First-principles data

Pd$_{3}$Sn contact on Ga$_{2}$AsP(001) by r2SCAN with HSE06 band edges (remark: this method failed its lab check) → electron barrier 1.15 eV, hole barrier 0.66 eV
rutile-type SiO$_{2}$(110)/Bi(0001) interface by r2SCAN+rVV10 with HSE06 band edges → electron barrier 2.88 eV
Rb$_{2}$PtC$_{2}$(10$\bar{1}$0) contacted by Cu$_{2}$SnTe$_{3}$(101) by r2SCAN+rVV10 with HSE06 band edges (remark: this method failed a lab check: a barrier's change between two metals on one substrate) → electron barrier 1.35 eV, hole barrier 0.14 eV
TaNi3 on Si(111) by r2SCAN with HSE06 band edges (remark: this method failed its lab check) → electron barrier 0.48 eV, hole barrier 0.64 eV
Ti contact on 6H-SiC(000$\bar{1}$) by r2SCAN with HSE06 band edges (remark: this method failed its lab check) → electron barrier 0.48 eV, hole barrier 2.42 eV [experimental value: Ti on SiC (6H): Schottky barrier for electrons = 1.1 eV ((000-1) face, laterally homogeneous, extrapolated to n=1, I/V), Schottky barrier for holes = 2.04 eV ((0001) face, p-type, not corrected for image-force lowering, internal photoemission yield)]
ErAu$_{2}$ contact on InGaP$_{2}$(001) by r2SCAN with HSE06 band edges (remark: this method failed its lab check; 4f levels left out) → electron barrier 0.40 eV, hole barrier 1.33 eV
Fm-3m Ag(100) on R-3m NaTlO2(10-14) by r2SCAN+rVV10 with HSE06 band edges (remark: this method failed a lab check: a barrier's change between two metals on one substrate) → electron barrier -0.256 eV, hole barrier 2.08 eV
tetragonal GeO$_{2}$(101) contacted by Cr$_{3}$C(010) by r2SCAN+rVV10 with HSE06 band edges (remark: this method failed a lab check: a barrier's change between two metals on one substrate) → electron barrier 0.18 eV, hole barrier 3.57 eV